Computed values

Task: estimate the r2SCAN result for LaZn2 in Imma.
Answer: temperature coefficient of resistance (TCR) at 300 K 0.34 % per K, resistivity ρ at T = 77 K 18 μΩ-cm, lowest 8 nm nanowire resistivity among the three axes at 300 K 94 μΩ-cm, current-weighted average electron MFP ⟨ℓ⟩ at 300 K 2.0 nm, Drude lifetime τD at T = 300 K 4.3 fs and κel at 300 K from the Wiedemann–Franz relation 8.9 W m⁻¹ K⁻¹

Q: What does r2SCAN give for Mg3Ir in P6_3cm?
A: The temperature coefficient of resistance (TCR) at 300 K is 0.36 % per K, the resistivity ρ at T = 77 K is 2.2 μΩ-cm, the lowest 8 nm nanowire resistivity among the three axes at 300 K is 21 μΩ-cm, the current-weighted average electron MFP ⟨ℓ⟩ at 300 K is 16 nm, the Drude lifetime τD at T = 300 K is 19 fs and the κel at 300 K from the Wiedemann–Franz relation is 58 W m⁻¹ K⁻¹.

Q: What does r2SCAN give for SrAu3Ge in P4/nmm?
A: The temperature coefficient of resistance (TCR) at 300 K is 0.34 % per K, the resistivity ρ at T = 77 K is 14 μΩ-cm, the lowest 8 nm nanowire resistivity among the three axes at 300 K is 55 μΩ-cm, the current-weighted average electron MFP ⟨ℓ⟩ at 300 K is 2.6 nm, the Drude lifetime τD at T = 300 K is 3.0 fs and the κel at 300 K from the Wiedemann–Franz relation is 13 W m⁻¹ K⁻¹.

Q: What does PBEsol with spin–orbit coupling give for fluorite-type PtGa2?
A: The temperature coefficient of resistance (TCR) at 300 K is 0.35 % per K, the resistivity ρ at T = 77 K is 2.5 μΩ-cm, the lowest 8 nm nanowire resistivity among the three axes at 300 K is 22 μΩ-cm, the current-weighted average electron MFP ⟨ℓ⟩ at 300 K is 7.3 nm, the Drude lifetime τD at T = 300 K is 6.6 fs and the κel at 300 K from the Wiedemann–Franz relation is 61 W m⁻¹ K⁻¹.

Q: What does PBEsol with spin–orbit coupling give for BaIrP in P2_13?
A: The temperature coefficient of resistance (TCR) at 300 K is 0.38 % per K, the resistivity ρ at T = 77 K is 12 μΩ-cm, the lowest 8 nm nanowire resistivity among the three axes at 300 K is 120 μΩ-cm, the current-weighted average electron MFP ⟨ℓ⟩ at 300 K is 5.6 nm, the Drude lifetime τD at T = 300 K is 13 fs and the κel at 300 K from the Wiedemann–Franz relation is 9.0 W m⁻¹ K⁻¹.

Q: What does r2SCAN give for rock-salt InAs in Fm-3m?
A: The temperature coefficient of resistance (TCR) at 300 K is 0.34 % per K, the resistivity ρ at T = 77 K is 7.1 μΩ-cm, the lowest 8 nm nanowire resistivity among the three axes at 300 K is 43 μΩ-cm, the current-weighted average electron MFP ⟨ℓ⟩ at 300 K is 3.2 nm, the Drude lifetime τD at T = 300 K is 3.1 fs and the κel at 300 K from the Wiedemann–Franz relation is 22 W m⁻¹ K⁻¹.

Q: What does r2SCAN give for Mg3Ru2 in P4132?
A: The temperature coefficient of resistance (TCR) at 300 K is 0.37 % per K, the resistivity ρ at T = 77 K is 8.3 μΩ-cm, the lowest 8 nm nanowire resistivity among the three axes at 300 K is 85 μΩ-cm, the current-weighted average electron MFP ⟨ℓ⟩ at 300 K is 5.9 nm, the Drude lifetime τD at T = 300 K is 17 fs and the κel at 300 K from the Wiedemann–Franz relation is 12 W m⁻¹ K⁻¹.

Q: What does r2SCAN give for EuGe2-type strontium digermanide?
A: The temperature coefficient of resistance (TCR) at 300 K is 0.36 % per K, the resistivity ρ at T = 77 K is 9.4 μΩ-cm, the lowest 8 nm nanowire resistivity among the three axes at 300 K is 140 μΩ-cm, the current-weighted average electron MFP ⟨ℓ⟩ at 300 K is 27 nm, the Drude lifetime τD at T = 300 K is 35 fs and the κel at 300 K from the Wiedemann–Franz relation is 13 W m⁻¹ K⁻¹.